DFT results

We ran r²SCAN+rVV10 on Sr2CdI6 in P-31m and found that its ab-plane hole mass is 2.4 m0 and its m*h,∥c is 0.47 m0.
When Ca2Mn2O2SeS in Cm is calculated with r2SCAN, the vib. free energy (50 K) is 43 meV atom⁻¹, the vib. free energy (100 K) is 41 meV atom⁻¹, the vib. free energy (200 K) is 26 meV atom⁻¹, the vib. free energy (298 K) is 2 meV atom⁻¹, the vib. free energy (600 K) is -113 meV atom⁻¹ and the vib. free energy (1000 K) is -323 meV atom⁻¹.
We ran r²SCAN+rVV10 on C4H2N5O6Rb in Pc and found that its E_hull is 517 meV atom⁻¹, its cohesion energy is 4.74 eV per atom and its volumetric mass density is 2.37 g/cm3.
We ran HSE06+SOC on Sc2Se2S in C2/m and found that its intrinsic Seebeck coefficient at 900 K with DOS scattering is 176 uV/K.
We ran PET-OMat-S (machine-learned potential) on CoPdCu2N in P4/mmm (under biaxial strain of -3% in the (001) plane) (remark: without LO-TO splitting) and found that its highest Γ-point phonon frequency is 624 cm^-1.
We ran r2SCAN on TiNbZn in P4/nmm and found that its colour parameter L* is 81, its CIELAB red-green coordinate a* is 6, its b* value is 2 and its CIE 1976 a,b chroma is 6.
We ran PET-OMAD-S (machine-learned potential) on GaAl4As5 in I-4m2 and found that its Hill-averaged shear modulus GH is 36.59 GPa, its VRH Young's modulus is 92.79 GPa, its VRH Poisson's ratio is 0.268, its Vickers hardness (empirical model) is 5.525 GPa, its speed of sound (longitudinal, polycrystalline) is 5.365 km/s and its isotropic aggregate VS is 3.021 km/s.
We ran HSE06+SOC on electrons in O3-NaScO2 in R-3m and found that its S (300 K, doping 1e+18 cm⁻³) is -611 uV/K, its S (300 K, doping 1e+19 cm⁻³) is -414 uV/K, its S (300 K, doping 1e+20 cm⁻³) is -222 uV/K and its S (300 K, doping 1e+21 cm⁻³) is -75 uV/K.
When Ta5Al3B in P6_3/mcm is calculated with r2SCAN, the mean atoms-in-molecules (AIM) basin volume for Ta is 17.2 Å³, the mean atoms-in-molecules (AIM) basin volume for Al is 14.2 Å³ and the mean atoms-in-molecules (AIM) basin volume for B is 11.9 Å³.
When Sr3Mg7Ga4 in C2/m is calculated with r2SCAN, the shear modulus of elasticity is 26.2 GPa, the Young's modulus E is 64.2 GPa, the Poisson ratio (ν) is 0.23, the volumetric mass density is 3.36 g/cm3, the hydrostatic bulk modulus is 38.6 GPa and the Ranganathan–Ostoja-Starzewski anisotropy index is 0.97.
We ran r2SCAN on B on the Mg site neighboring a vacancy on the O sublattice in magnesium oxide (MgO) (remark: B_Mg–v_O can rearrange into a lower defect) and found that its (+3/+2) CTL above the VBM is 1.92 eV, its (+2/+1) CTL above the VBM is 2.96 eV, its (+1/0) CTL above the VBM is 4.42 eV and its (0/-1) CTL above the VBM is 4.88 eV.
We ran r2SCAN on Gd3FeAlS7 in P6_3 and found that its calculated minimum direct band gap is 0.87 eV.
When C8H16N2NiS2 in C2/c is calculated with r²SCAN+rVV10, the E_hull is 149 meV atom⁻¹, the cohesion energy is 4.25 eV per atom and the volumetric mass density is 1.78 g/cm3.
We ran r²SCAN+rVV10 with HSE06 band edges on interstitial Sb in Sb2Te3 in C2/m (in the growth that favours it most) (remark: further charges may be stable; From another starting structure this defect rearranged the whole cell, so a lower form exists, its energies are upper limits, and its levels may be wrong) and found that its defect formation energy E^f for a mid-gap Fermi level is 1.24 eV.
When Rh2Se3 in R-3c is calculated with r2SCAN, the V/N is 19 A^3/atom.
We ran HSE06+SOC on the junction between Ge and GaAsP (P fraction 0.125) (substrate: Ge(110)) (remark: this method failed a lab check: barrier for electrons) and found that its barrier height for electrons going from Ge to GaAs0.875P0.125 is 0.054 eV.
When Ca4C3S in P1 is calculated with r2SCAN, the Bader partial charge averaged over Ca sites is 1.15 e and the Bader partial charge averaged over C sites is -0.99 e.
When Ni3PtZn4 in P4/mmm is calculated with r2SCAN, the ħω_p (r²SCAN) is 6.42 eV, the line resistivity at 8 nm linewidth and 300 K (square cross-section, r2SCAN) is 10.6 uOhm cm, the phonon contribution to the resistivity at 77 K (Ziman formula, r2SCAN meta-GGA) is 0.68 uOhm cm, the electron mean free time in the Drude model at 300 K is 29.5 fs, the r2SCAN phonon-limited TCR at 300 K is 0.358 % per K and the maximum-to-minimum directional resistivity ratio from the r²SCAN functional is 1.86.
When Ca2Ag5Al4 in Fmmm is calculated with r2SCAN, the colour parameter L* is 83, the CIELAB red-green coordinate a* is -3, the b* value is 7 and the CIE 1976 a,b chroma is 8.
When In2GaAl2P5 in I-4m2 is calculated with r2SCAN, the lowest Γ-point phonon frequency excluding acoustic modes (imaginary reported as negative) is 61.70 cm^-1, the average ε∞ is 8.586 and the static refractive index n(0) averaged over directions is 2.930.
We ran optB86b-vdW+SOC on NbPt2Co in P4/mmm and found that its mean density of states in a window of roughly ±0.2 eV centred on EF is 0.440 states/eV per atom.
We ran r²SCAN+rVV10 with HSE06 band edges on P6/mmm BaAg5(10-10) on I-42d ZnSiAs2(100) (remark: this method failed a lab check: a barrier's change between two metals on one substrate) and found that its Schottky barrier to the conduction band is 0.96 eV and its Schottky barrier to the valence band is 0.73 eV.
We ran rev-vdW-DF2 on Ge2SeS in P21/c and found that its volumetric mass density is 4.86 g/cm3 and its energy above the convex hull of competing phases is 15 meV atom⁻¹.
We ran HSE06 on KNaOsCl6 in P312 and found that its calculated band gap is 1.6 eV.
When Ca3MgIn2 in Cmmm is calculated with r2SCAN, the compression modulus is 34 GPa.
We ran r²SCAN+rVV10 on ScRhTe3 in Cm (no spin) and found that its formation energy is -0.9 eV per atom.
We ran r2SCAN on CaSn3F12 in P2_1 and found that its volumetric mass density is 3.83 g/cm3, its energy above the convex hull of competing phases is 8 meV atom⁻¹ and its cohesion energy is 4.36 eV per atom.
We ran r2SCAN on Ti3PdO in Pm-3m and found that its electronic density of states at the Fermi level N(EF) is 0.76 per eV per atom.
When La on the Sr site in Sr2GaNbO6 in I4/m (at the chemical potential limit most favorable to the defect) is calculated with r²SCAN with HSE06 band edges (remark: further charges may be stable), the defect formation energy E^f for a mid-gap Fermi level is -0.95 eV.
When La5Pd2In19 in P4/mmm is calculated with r2SCAN (remark: metallic, and in good metals electrons carry most of the heat), the Pugh's ratio B/G is 1.89, the speed of longitudinal sound waves is 3.67 km/s, the S-wave velocity VS is 2.04 km/s, the mean acoustic wave velocity is 2.27 km/s, the θD is 229 K and the minimum lattice thermal conductivity κ_min is 0.49 W/m-K.
When Nb3RuCN2 in Immm is calculated with MACE-MPA-0 (machine-learned potential), the V/N is 12 A^3/atom.
When Ba4CrTa3O12 in Im-3m is calculated with r²SCAN+U, the total DOS at the Fermi energy calculated with SOC is 0.19 per eV per atom.